Computed values

r2SCAN+rVV10 gives C5H5ClCuN2O3 (C2/c) a constant-volume heat capacity at 50 K of 41 J/(mol K), a constant-volume heat capacity at 100 K of 90 J/(mol K), a constant-volume heat capacity at 200 K of 151 J/(mol K), a constant-volume heat capacity at 298 K of 197 J/(mol K), a constant-volume heat capacity at 600 K of 292 J/(mol K) and a constant-volume heat capacity at 1000 K of 348 J/(mol K).
r2SCAN+rVV10 predicts that NaBrO2·3H2O (P-1) has a constant-volume heat capacity at 50 K of 46 J/(mol K), a constant-volume heat capacity at 100 K of 94 J/(mol K), a constant-volume heat capacity at 200 K of 148 J/(mol K), a constant-volume heat capacity at 298 K of 183 J/(mol K), a constant-volume heat capacity at 600 K of 235 J/(mol K) and a constant-volume heat capacity at 1000 K of 265 J/(mol K).
r2SCAN+U gives orthorhombic CaMoO3 a constant-volume heat capacity at 50 K of 11.0 J/(mol K), a constant-volume heat capacity at 100 K of 39.0 J/(mol K), a constant-volume heat capacity at 200 K of 79.0 J/(mol K), a constant-volume heat capacity at 298 K of 98.0 J/(mol K), a constant-volume heat capacity at 600 K of 116.5 J/(mol K) and a constant-volume heat capacity at 1000 K of 121.5 J/(mol K).
r2SCAN meta-GGA predicts that Ba2ZnIrO6 (Fm-3m) has a constant-volume heat capacity at 50 K of 45 J/(mol K), a constant-volume heat capacity at 100 K of 107 J/(mol K), a constant-volume heat capacity at 200 K of 175 J/(mol K), a constant-volume heat capacity at 298 K of 207 J/(mol K), a constant-volume heat capacity at 600 K of 237 J/(mol K) and a constant-volume heat capacity at 1000 K of 245 J/(mol K).
r2SCAN meta-GGA gives strontium hydroxide (Sr(OH)2) (Pnma) a constant-volume heat capacity at 50 K of 14.5 J/(mol K), a constant-volume heat capacity at 100 K of 39.0 J/(mol K), a constant-volume heat capacity at 200 K of 68.5 J/(mol K), a constant-volume heat capacity at 298 K of 83.0 J/(mol K), a constant-volume heat capacity at 600 K of 99.5 J/(mol K) and a constant-volume heat capacity at 1000 K of 107.0 J/(mol K). Experiment gives Sr(OH)2 (Pnma) a heat capacity of 74.9 J/(mol K) (298 K).
r2SCAN meta-GGA gives YMoN3 (Cmcm) a constant-volume heat capacity at 50 K of 12.5 J/(mol K), a constant-volume heat capacity at 100 K of 37.5 J/(mol K), a constant-volume heat capacity at 200 K of 72.0 J/(mol K), a constant-volume heat capacity at 298 K of 91.5 J/(mol K), a constant-volume heat capacity at 600 K of 113.5 J/(mol K) and a constant-volume heat capacity at 1000 K of 120.5 J/(mol K).
r2SCAN meta-GGA predicts that Hf5GaSb3 (P63/mcm) has a constant-volume heat capacity at 50 K of 86.4 J/(mol K), a constant-volume heat capacity at 100 K of 164.7 J/(mol K), a constant-volume heat capacity at 200 K of 206.1 J/(mol K), a constant-volume heat capacity at 298 K of 216.0 J/(mol K), a constant-volume heat capacity at 600 K of 222.3 J/(mol K) and a constant-volume heat capacity at 1000 K of 224.1 J/(mol K).
r2SCAN+rVV10 predicts that RbGdS2 (R-3m) has a constant-volume heat capacity at 50 K of 34.0 J/(mol K), a constant-volume heat capacity at 100 K of 66.0 J/(mol K), a constant-volume heat capacity at 200 K of 88.4 J/(mol K), a constant-volume heat capacity at 298 K of 94.4 J/(mol K), a constant-volume heat capacity at 600 K of 98.4 J/(mol K) and a constant-volume heat capacity at 1000 K of 99.2 J/(mol K).
r2SCAN meta-GGA gives BaF3 (Pmmn) a constant-volume heat capacity at 50 K of 29.6 J/(mol K), a constant-volume heat capacity at 100 K of 60.8 J/(mol K), a constant-volume heat capacity at 200 K of 85.2 J/(mol K), a constant-volume heat capacity at 298 K of 92.4 J/(mol K), a constant-volume heat capacity at 600 K of 97.6 J/(mol K) and a constant-volume heat capacity at 1000 K of 99.2 J/(mol K).
r2SCAN+rVV10 gives CuVO4 (Imma) a constant-volume heat capacity at 50 K of 13.2 J/(mol K), a constant-volume heat capacity at 100 K of 41.4 J/(mol K), a constant-volume heat capacity at 200 K of 83.4 J/(mol K), a constant-volume heat capacity at 298 K of 107.4 J/(mol K), a constant-volume heat capacity at 600 K of 135.6 J/(mol K) and a constant-volume heat capacity at 1000 K of 144.0 J/(mol K).
r2SCAN meta-GGA gives La2MgPtO6 (R-3) a constant-volume heat capacity at 50 K of 40 J/(mol K), a constant-volume heat capacity at 100 K of 92 J/(mol K), a constant-volume heat capacity at 200 K of 162 J/(mol K), a constant-volume heat capacity at 298 K of 198 J/(mol K), a constant-volume heat capacity at 600 K of 234 J/(mol K) and a constant-volume heat capacity at 1000 K of 243 J/(mol K).
r2SCAN meta-GGA predicts that EuCuO2 (R-3m) has a constant-volume heat capacity at 50 K of 23.6 J/(mol K), a constant-volume heat capacity at 100 K of 46.0 J/(mol K), a constant-volume heat capacity at 200 K of 71.6 J/(mol K), a constant-volume heat capacity at 298 K of 83.6 J/(mol K), a constant-volume heat capacity at 600 K of 94.8 J/(mol K) and a constant-volume heat capacity at 1000 K of 98.0 J/(mol K).